1. C4H9NO4Se (Pc): rVV10 (remark: doubtful) me* 2.91 m0
2. intermetallic Y3AgIn (Cmcm, No. 63): r²SCAN Vzz(Ag) -3.18 ×10²¹ V/m², η of the EFG at Ag 0.09, Vzz(In) 1.62 ×10²¹ V/m², η of the EFG at In 0.15, In NQCC (absolute value) 30.3 MHz, highest NQR transition frequency for In 5.04 MHz
3. lanthanum scandium germanide LaScGe3 (P63/mmc, No. 194): r²SCAN L* (CIELAB colour) 75, CIELAB a* (+ red, − green) 3, CIE b* -1, colour coordinate C* (CIELAB) 3
4. intermetallic Ti4Al (Imma, No. 74), (100)-oriented surface: GGA-PBEsol surface formation energy 2.07 J m-2
5. NiIr6Ga5 (Immm): r²SCAN bulk modulus B0 250 GPa
6. Li2SnF6 (P-31m): GGA-PBEsol lowest zone-centre optic mode frequency (negative when imaginary) 166.3 cm^-1, isotropic average of the lattice thermal conductivity tensor at 300 K 3.625 W/(m·K), c-axis phonon thermal conductivity κph at T = 300 K 4.480 W/(m·K), average lattice thermal conductivity of the isotopically pure crystal at 300 K 3.638 W/(m·K)
7. NaZn2HP2O8 (P-1, No. 2), hole carriers: r2SCAN with spin–orbit coupling (remark: The holes are so heavy that they may hop rather than move in bands, which the calculation assumes) S (600 K, doping 1e+18 cm⁻³) 786 μV K⁻¹, S (600 K, doping 1e+19 cm⁻³) 588 μV K⁻¹, S (600 K, doping 1e+20 cm⁻³) 390 μV K⁻¹, S (600 K, doping 1e+21 cm⁻³) 191 μV K⁻¹
8. ZrNa2Ge2O7 (P-1, No. 2), (011)-oriented surface, outermost layer O, subsurface Zr: r²SCAN onset of empty surface states below the bulk CB edge 1.04 eV, half the trace of the surface stress tensor (tensile positive) -0.5 N/m
9. ordered SnS0.2Se0.6Te0.2 (R3m, No. 160), on the lattice of Pb5SSe3Te: r²SCAN mean nearest-neighbor separation 2.925 Å, average distance from the Sn site to its 6 nearest neighbors 3.117 Å
10. bismuth nickel fluoride BiNiF6 (R-3, No. 148), Ge(Bi) center, 1 in 4: r²SCAN unit cell dimension a 5.133 Å, c-axis lattice parameter 14.24 Å, average bond length at the dopant site (6 nearest neighbors) 1.820 Å, change in average atomic volume -6.521 %
11. intermetallic Ir2Cu2Ni (R-3m, No. 166): GGA-PBEsol electronic density of states near the Fermi level (within about 0.2 eV) 0.919 states/eV per atom, maximum atom-resolved spin moment 0.068 μB
12. olivine-type Mg2SiS4, Sm replacing Mg, site 4c at 0.23 0.25 0.49: r2SCAN with HSE06 band edges zero-phonon line (ZPL) for hole capture at q = 0 3.11 eV, structural relaxation energy after a defect of charge 0 captures a hole 0.23 eV, photoluminescence peak energy for radiative recombination of a valence-band hole with the defect in charge state 0 2.87 eV, PL band width W(300 K) for hole capture by the 0 state 0.26 eV
13. rubidium sodium indium bromide Rb2NaInBr4 (P2/m, No. 10): HSE calculated minimum direct band gap 3.844 eV
14. intermetallic MoCrPt6 (P4/mmm, No. 123): PBEsol+DMFT largest long-lived d-shell local moment in the paramagnetic state 3.943 μB, highest instantaneous on-site magnetic moment of the d electrons 4.093 μB
15. ordered Hf0.25Zr0.75O2 (I-42m, No. 121), Hf(Zr) center, site 4d at 0 0.5 0.25: HSE trap level Et − Ev (2+/0) 1.36 eV, trap depth Ec − Et (2+/0) 4.48 eV
16. ZrSSe (P21/m, No. 11): rVV10 lowest zone-centre optic mode frequency (negative when imaginary) 62.79 cm^-1